{"compound": "Ta4Ru5Al", "space_group": "P4/mmm", "method": "r2SCAN", "interband ε2 (3 eV)": 26, "interband ε2 (5 eV)": 15}
{"compound": "Hf8C3N4", "space_group": "C2/m", "method": "r2SCAN", "interband ε2 (0.5 eV)": 51, "interband ε2 (0.75 eV)": 45, "interband ε2 (1 eV)": 38, "interband ε2 (1.25 eV)": 26, "interband ε2 (1.5 eV)": 19, "interband ε2 (2 eV)": 14}
{"compound": "AuTaTi2C", "space_group": "P4/mmm", "method": "r2SCAN", "interband ε2 (0.5 eV)": 19, "interband ε2 (0.75 eV)": 22, "interband ε2 (1 eV)": 23, "interband ε2 (1.25 eV)": 26, "interband ε2 (1.5 eV)": 22, "interband ε2 (2 eV)": 23}
{"compound": "Ir3Ru3V2", "space_group": "P-6m2", "method": "r2SCAN", "interband ε2 (3 eV)": 35, "interband ε2 (5 eV)": 11}
{"compound": "BiInSr", "space_group": "Pnma", "method": "r2SCAN+rVV10", "interband ε2 (0.5 eV)": 20, "interband ε2 (0.75 eV)": 7.8, "interband ε2 (1 eV)": 6.4, "interband ε2 (1.25 eV)": 9.8, "interband ε2 (1.5 eV)": 15, "interband ε2 (2 eV)": 17}
{"compound": "Hf2ScYAs4", "space_group": "P2/m", "method": "r2SCAN", "interband ε2 (3 eV)": 10, "interband ε2 (5 eV)": 11}
{"compound": "Hf6RuAs2", "space_group": "P-62m", "method": "r2SCAN", "interband ε2 (0.5 eV)": 61, "interband ε2 (0.75 eV)": 41, "interband ε2 (1 eV)": 33, "interband ε2 (1.25 eV)": 28, "interband ε2 (1.5 eV)": 28, "interband ε2 (2 eV)": 21}
{"compound": "Co4Sc5Si10", "space_group": "P4/mbm", "method": "r2SCAN", "interband ε2 (0.5 eV)": 52, "interband ε2 (0.75 eV)": 29, "interband ε2 (1 eV)": 25, "interband ε2 (1.25 eV)": 24, "interband ε2 (1.5 eV)": 24, "interband ε2 (2 eV)": 19}
{"compound": "Sc3GeC", "space_group": "Pm-3m", "method": "r2SCAN", "interband ε2 (3 eV)": 12, "interband ε2 (5 eV)": 9.7}
{"compound": "NbBS", "space_group": "P-3m1", "method": "r2SCAN+rVV10", "interband ε2 (3 eV)": 12, "interband ε2 (5 eV)": 13}
{"compound": "PdIr2La4", "space_group": "C2/m", "method": "r2SCAN", "interband ε2 (3 eV)": 13, "interband ε2 (5 eV)": 7.7}
{"compound": "Au5Cu6Si", "space_group": "Immm", "method": "r2SCAN", "interband ε2 (0.5 eV)": 151, "interband ε2 (0.75 eV)": 66, "interband ε2 (1 eV)": 36, "interband ε2 (1.25 eV)": 22, "interband ε2 (1.5 eV)": 14, "interband ε2 (2 eV)": 8.9}
{"compound": "ZnFe4", "space_group": "Fmmm", "method": "r2SCAN", "interband ε2 (0.5 eV)": 47, "interband ε2 (0.75 eV)": 32, "interband ε2 (1 eV)": 22, "interband ε2 (1.25 eV)": 21, "interband ε2 (1.5 eV)": 21, "interband ε2 (2 eV)": 16}
{"compound": "MnP-type platinum monogermanide", "method": "r2SCAN", "interband ε2 (0.5 eV)": 30, "interband ε2 (0.75 eV)": 39, "interband ε2 (1 eV)": 25, "interband ε2 (1.25 eV)": 18, "interband ε2 (1.5 eV)": 18, "interband ε2 (2 eV)": 18}
{"compound": "Au7Pd5", "space_group": "C2/m", "method": "r2SCAN", "interband ε2 (3 eV)": 10, "interband ε2 (5 eV)": 5.0}
{"compound": "AgCs3Po", "space_group": "P63/m", "method": "r2SCAN+rVV10", "interband ε2 (0.5 eV)": 1.4, "interband ε2 (0.75 eV)": 0.22, "interband ε2 (1 eV)": 0.32, "interband ε2 (1.25 eV)": 1.4, "interband ε2 (1.5 eV)": 1.7, "interband ε2 (2 eV)": 1.2}